First-principles data

Calculations on Ga2Al3PAs4 in Imm2 with MACE-MPA-0 (machine-learned potential) yield a unit cell volume (20 atoms) of 459.0 Å³. With r²SCAN+SOC, we obtain for Sc2In2S in R-3m a volume of the conventional unit cell (hexagonal axes, 15 atoms) of 338.7 Å³. Calculations on monoclinic GaAg2BSe4 in Pc with r²SCAN+rVV10 yield a unit-cell volume (Z = 2) of 347.5 Å³. With rev-vdW-DF2, we obtain for rhombohedral NbS2 in R-3m a cell volume V (hexagonal axes, 9 atoms) of 175.6 Å³. With rev-vdW-DF2, we obtain for trigonal CrS2 in P-3m1 a unit cell volume of 50.24 Å³ and a number of formula units Z of 1. Calculations on trigonal ordered ZnS0.5Te0.5 in P3m1 with PET-MAD-S 1.6 (machine-learned potential) yield a unit cell volume (4 atoms) of 95.83 Å³. With vdW-DF-cx, we obtain for orthorhombic Ta2SiGe in Pmmm a unit cell volume of 64.12 Å³ and a number of formula units Z of 1. With PBEsol, we obtain for orthorhombic ordered Cd0.75Zn0.25S0.75Se0.25 in Ima2 a volume of the conventional unit cell (32 atoms) of 768.5 Å³.